## monoclinic Li3GeBO5 (P21/c)
B3LYP results
cell volume V: 366.0 Å³
number of formula units Z: 4
volume per atom: 9.150 Å³

## HfZr2Se6 (C2/m)
SevenNet-l3i5+D3(BJ) (machine-learned potential) results
cell volume V (18 atoms): 443.9 Å³